Calculated properties

Q: What does r2SCAN+U shifted to the HSE06 gap give for LiFeV(PO4)2(OH)2 (P1)?
A: The photon energy at which the direct absorption coefficient reaches 1 μm⁻¹ is 3.37 eV, the theoretical absorption threshold measured from the band-gap energy is 0.30 eV, the photon energy at which the direct absorption coefficient reaches 10 μm⁻¹ is 4.03 eV, the optical absorption coefficient for vertical transitions at a wavelength of 589 nm is 0.00 per μm and the ideal solar cell efficiency for a 0.5 μm thick absorber with direct absorption only is 1.4 %.

Q: What does r2SCAN+rVV10 give for Tl(NH3)2Br (C2/c, monoclinic)?
A: The mh* along b is 1.9 m_0, the hole effective mass mh* at 5° from [001] is 4.7 m_0 and the effective mass of holes at 5° to the bc-plane normal is 15 m_0.

Task: estimate the r2SCAN+rVV10 with HSE06 band edges result for a P41212 silica (001)/Fm-3m lead selenide (100) heterostructure.
Answer: valence band offset Ev(SiO2) − Ev(PbSe) -3.76 eV

Q: What does the study of a defect (r2SCAN, against HSE06's band edges) give for interstitial H in BeAl35C26As (Cm)?
A: The defect formation energy for a midgap Fermi level, minimized over the allowed atomic chemical potentials is 1.12 eV.

Task: estimate the r2SCAN+rVV10 result for RbScTe2O8 (P2/c, monoclinic).
Answer: net magnetic moment μ 0.00 μB per atom

Task: estimate the r2SCAN+rVV10 result for LaAcTh2As4 (P2/m, monoclinic).
Answer: free-carrier plasma frequency 4.02 eV, Fermi velocity vF (rms) 6.67 ×10⁵ m/s, product of electrical resistivity ρ and carrier mean free path λ 21.1 ×10⁻¹⁶ Ω m², ωp,min 3.85 eV, max. plasma freq. 4.17 eV and ρλ product along the best axis 20.0 ×10⁻¹⁶ Ω m²

Q: What does r2SCAN+U give for Ni2Al2O5 (C2/m)?
A: The theoretical density is 4.95 g/cm3 and the ΔE vs. competing phases is 39 meV per atom.

Task: estimate the r2SCAN+rVV10 result for C5H5CuN3O6 (C2/c).
Answer: principal EFG component Vzz at the Cu site -14.0 ×10²¹ V/m², asymmetry parameter η of the Cu EFG tensor 0.39, Cu NQCC (absolute value) 74.7 MHz and highest-frequency Cu NQR line 38.3 MHz

Task: estimate the DFT-r2SCAN result for half-Heusler TaCoSn.
Answer: B/G 1.88, speed of longitudinal sound waves 5.17 km/s, transverse elastic wave velocity vt 2.88 km/s, average sound velocity 3.21 km/s, TD 370 K and minimum lattice thermal conductivity κ_min 0.91 W m-1 K-1

Q: What does DFT-r2SCAN give for IrSbS (P21/c, monoclinic)?
A: The elastic modulus c11 is 283 GPa, the elastic modulus c12 is 79.6 GPa, the elastic modulus c13 is 73.8 GPa, the elastic modulus c22 is 314 GPa, the elastic modulus c23 is 73.8 GPa and the elastic modulus c33 is 281 GPa.

Q: What does DFT-r2SCAN give for Hf2MnPd (Fm-3m, cubic)?
A: The perceptual lightness L* is 78, the CIELAB red-green coordinate a* is -1, the colour coordinate b* is 7 and the chroma C* is 7.

Q: What does r2SCAN+rVV10 give for P-3m1 Ge2Sb2Te5(0001) on P-3m1 Ac2O3(0001)?
A: The work of separation is 0.43 J m-2, the minimum interfacial distance is 3.57 angstrom and the interface dipole Δ is 0.14 eV.

Q: What does r2SCAN+rVV10 give for the LiBeP (11-20) surface (P63mc, hexagonal)?
A: The E_surf is 0.87 J m-2.

Q: What does SOGGA give for neutral fluorine in an interstitial position (F_i) in strontium metasilicate (Pm-3m, cubic) (40-atom cell)?
A: The net spin magnetic moment per cell is 1 μ_B and the max. atomic spin moment ms is 0.405 μ_B.

Task: estimate the PBEsol+SOC result for the NaMn3O6 (010) surface (C2/m, monoclinic) (4.2 Å film).
Answer: surface ionization potential 5.23 eV

Q: What does DFT-r2SCAN give for UPt5 (F-43m)?
A: The N(EF) is 0.63 per eV per atom.

Q: What does r2SCAN + SOC give for negative charge carriers (e⁻) in Ca3PbH2 (Cmcm, orthorhombic) (remark: The undoped crystal's own electrons and holes change the coefficient by 10 μV/K or more up to 10¹⁸ per cm³ at 300 K, up to 10¹⁹ at 600 K and up to 10¹⁹ at 900 K, and the second set's often at heavier doping and lower temperature too. Those values hang on the gap, and on giving electrons and holes the same relaxation time. r2SCAN usually makes a gap too narrow. HSE06 gives these bands a gap of 0.26 eV)?
A: The 900 K Seebeck coefficient when doped to 1e+18 carriers per cubic centimeter is -106 μV K⁻¹, the 900 K Seebeck coefficient when doped to 1e+19 carriers per cubic centimeter is -129 μV K⁻¹ and the 900 K Seebeck coefficient when doped to 1e+20 carriers per cubic centimeter is -134 μV K⁻¹.

Task: estimate the DFT-r2SCAN result for GaOF (P41212).
Answer: peak center of the strongest Raman line 381 cm-1, integrated intensity of the strongest Raman line as a percentage of the total 44, Raman scattering efficiency S of the strongest mode 45 ×10⁻⁹ per cm per sr, Raman scattering efficiency integrated over the whole spectrum 100 ×10⁻⁹ per cm per sr and directionally averaged high-frequency permittivity 2.92

Q: What does r2SCAN with HSE06 band edges give for the titanium self-interstitial (Ti_i) in layered perovskite distrontium titanate (in the growth that favours it most) (remark: further charges may be stable)?
A: The defect formation energy ΔHD,q (q = +4, EF = EV) is -10.79 eV and the defect formation energy ΔHD,q (q = +3, EF = EV) is -7.33 eV.

Task: estimate the DFT (LDA) result for TiZn2Sn (P4/mmm, tetragonal).
Answer: heat of formation -0.26 eV per atom

Q: What does r2SCAN+rVV10 give for a-C31H17N28Si24 (2.138 g/cm3) (remark: a learned potential made the glass)?
A: The pressure is -3.5 GPa.

Q: What does r2SCAN+rVV10 give for Tl5In2GaSe8 (P-42m)?
A: The n(Tl 6s) per atom summed over filled states is 1.7, the occupied Tl 6s band center relative to the valence band maximum is -5.00 eV, the n(Tl 6p) per atom summed over filled states is 1.1, the n(In 5s) per atom summed over filled states is 1.0, the occupied In 5s band center relative to the valence band maximum is -6.10 eV and the n(In 5p) per atom summed over filled states is 1.6.

Q: What does DFT-r2SCAN give for Sr5Sb4 (Cmce, orthorhombic) (no spin)?
A: The heat of formation is -1.25 eV per atom.

Task: estimate the DFT-r2SCAN result for CoPt2Zn (P4/mmm, tetragonal).
Answer: heat of formation -0.37 eV per atom

Q: What does DFT-r2SCAN give for Cu2Ga2Se3S (C2) (remark: signs depend on the cell's orientation)?
A: The Pockels coefficient r43 is -2.51 pm/V, the Pockels coefficient r32 is -2.46 pm/V, the Pockels coefficient r63 is -2.23 pm/V, the Pockels coefficient r12 is 2.19 pm/V, the Pockels coefficient r52 is -2.05 pm/V and the Pockels coefficient r41 is -2.02 pm/V.

Q: What does r2SCAN+rVV10 give for Fm-3m Ag(100) on Pnma Sb2S3(100)?
A: The minimum interfacial distance is 2.43 angstrom and the interface dipole Δ is 0.00 eV.

Task: estimate the DFT-r2SCAN result for Zr8Ag (I4/mmm, tetragonal).
Answer: perceptual lightness L* 79, CIELAB red-green coordinate a* 2, colour coordinate b* 1 and chroma C* 3

Task: estimate the HSE06+D3 result for ZnBeTe2 (I-42d, tetragonal).
Answer: theoretical Eg (direct) 2.72 eV, theoretical fundamental gap including spin–orbit effects 2.36 eV, theoretical density 5.66 g/cm3 and ΔE vs. competing phases 8 meV per atom

Task: estimate the DFT-r2SCAN result for Ba2GeN2 (Cmce, orthorhombic).
Answer: principal EFG component Vzz at the Ge site 20.6 ×10²¹ V/m², asymmetry parameter η of the Ge EFG tensor 0.21, Ge NQCC (absolute value) 97.7 MHz and highest-frequency Ge NQR line 16.2 MHz

Q: What does PET-OMAD-S (machine-learned potential) give for Ca3Cu4In2 (C2/m, monoclinic)?
A: The volume per atom is 21.1 Å³/atom.

Q: What does r2SCAN+rVV10 give for Y3NTe3 (Pnma)?
A: The formation energy relative to the convex hull is 39 meV per atom, the cohesive energy of the solid is 5.37 eV per atom, the theoretical density is 5.75 g/cm3 and the spin-orbit-corrected formation energy per atom is -1.744 eV per atom.

Q: What does DFT-r2SCAN give for MgHfAs2 (R-3m)?
A: The heat of formation is -0.93 eV per atom.